Simulation summary

We ran AM05 on Cs3PS3 (R3m, No. 160) and found that its V/N is 36.7 A^3/atom.

We ran r²SCAN on Zr2Ni2Rh (P4/mbm, No. 127) and found that its Zr 4d PDOS at EF (states/eV/Zr atom) is 1.01, its Ni 3d PDOS at EF (states/eV/Ni atom) is 0.42 and its Rh 4d PDOS at EF (states/eV/Rh atom) is 0.50.

When CuAlIBr3 (P1, No. 1) is calculated with r2SCAN + SOC, the VB spin splitting is 0.00 meV, the linear spin-splitting coefficient for holes is 0.08 eV Å, the conduction-band spin splitting Δc is 0.00 meV and the SOC-induced spin-splitting parameter α (conduction band) is 0.13 eV Å.

When ZnMnSnS4 (Imma) is calculated with r²SCAN, the B/G ratio is 2.23, the longitudinal wave speed cL is 5.29 km/s, the S-wave velocity VS is 2.81 km/s, the average acoustic velocity is 3.14 km/s, the Debye temp. is 341 K and the minimum lattice thermal conductivity κ_min is 0.81 W/(m·K).

When Cu2AuGeSe4 (I-42m, No. 121) is calculated with r²SCAN, the real part of the dielectric function at 633 nm is 3.7 and the imaginary part of the dielectric function at 633 nm is 6.1.

When Sr3Mg4Sn4 (Immm, No. 71) is calculated with r²SCAN, the elastic stiffness C11 is 82.2 GPa, the elastic stiffness C12 is 32.3 GPa, the elastic stiffness C13 is 13.5 GPa, the elastic stiffness C22 is 69.5 GPa, the elastic stiffness C23 is 16.5 GPa and the elastic stiffness C33 is 100 GPa.

We ran HSE12s on Sc2HfIr2 (P-3m1, No. 164) (+2.25% [11-20] uniaxial strain) and found that its DOS within ~0.2 eV of EF is 0.556 states/eV per atom, its E_strained − E_unstrained is 4.156 meV per atom and its axial stress under uniaxial loading (tensile positive) is 2.962 GPa.

We ran r²SCAN on an O_{N}-V_{N} pair in sinoite (Si2N2O) and found that its (2+/0) level relative to the valence band maximum is 1.30 eV, its (0/-) level relative to the valence band maximum is 4.51 eV and its (-/2-) level relative to the valence band maximum is 4.93 eV.

We ran r²SCAN on the (0001) face of MAX-phase Cr2GaN (half a plane of Ga termination above Cr) and found that its shift of the outer Ga atoms toward the vacuum, relative to the slab midplane is 0.04 Å.

When Ba2ZnSbO6 (R-3m, No. 166) is calculated with r²SCAN, the Ba phonon band center is 90 cm⁻¹, the Zn phonon band center is 201 cm⁻¹, the Sb phonon band center is 227 cm⁻¹ and the O phonon band center is 364 cm⁻¹.

We ran GGA-PBEsol on Y2N (R-3m, No. 166) (at the lattice parameters of In2N) (remark: without LO-TO splitting) and found that its maximum zone-center phonon frequency (no LO-TO splitting) is 459 cm⁻¹.

When rock-salt ScO is calculated with r²SCAN, the lightness (L*) is 96, the a* is 0.00, the b* coordinate in CIELAB colour space is 4 and the C* is 4.

When HfWO5 (C2/m, No. 12) (+0.5% [001] uniaxial strain) is calculated with r²SCAN, the hole effective mass (harmonic mean over directions) is 2.149 m₀, the E_strained − E_unstrained is 0.156 meV per atom and the axial stress under uniaxial loading (tensile positive) is 0.758 GPa.

We ran r²SCAN on Rh3Pt (Pm-3m, No. 221) and found that its 4d-projected electron count per Rh site in the occupied bands is 8.2, its occupied Rh 4d band center relative to the Fermi level is -2.99 eV, its 5d-projected electron count per Pt site in the occupied bands is 8.8 and its occupied Pt 5d band center relative to the Fermi level is -4.12 eV.

When Sr2Fe3RuSi4 (P1, No. 1) (double counting: fixed, bands: r2scan, kelvin: 600) is calculated with r2SCAN+DMFT at 600 K with a fixed double counting, the DMFT magnetic-ion character of the band-edge states (lesser of the two edge values, 0 if there is no gap or a broad band defines it) is 0.00 %.

We ran HSE on a C_{As} center in K3Al2As3 (P2_1/m, No. 11) (Wyck. 2e, frac. coords [0.31, 0.25, 0.47]) (remark: further charges may be stable) and found that its (0/-) level relative to the valence band maximum is 0.52 eV and its (0/-) level's depth below the conduction band minimum is 1.57 eV.